- MgZnS2 (Pna21): r2SCAN refractive indices for light polarised (along a) 2.115, refractive indices for light polarised (along b) 2.109, refractive indices for light polarised (along c) 2.131
- ordered Ba0.5Sr0.5AgTeF (P4mm): r2SCAN refractive indices for light polarised (across c) 2.480, refractive indices for light polarised (along c) 2.182